Calculated properties

| crystal | symmetry | case | theory | result | expt. |
|---|---|---|---|---|---|
| Li4OsH6 (lithium osmium hydride) | R-3c | at a temperature of 300 K | r2SCAN meta-GGA | force from third-order IFCs as % of that from second-order IFCs at classical thermal displacements 21; tunnelling contribution as a percentage of thermal conductivity 9 | - |
| ordered AgIn0.5Ga0.5Se2 | I-4 | - | r2SCAN+rVV10 | energy above the convex hull 1 meV per atom; cohesive energy E_c 3.36 eV per atom; calculated density 5.71 g/cc | - |
| TaCoIrPt | Pmmm | - | r2SCAN + SOC | anisotropy constant K 2.70 MJ/m³; MAE 0.96 meV per magnetic atom | - |
| Sr2GaSbO6 | P21/c | - | r2SCAN meta-GGA | energy above the convex hull 0.0 meV per atom; cohesive energy E_c 5.07 eV per atom; calculated density 6.30 g/cc; formation energy per atom including spin-orbit coupling -2.466 eV per atom | Sr2GaSbO6 (tetragonal, I4/m): density 6.22 g/cm³ |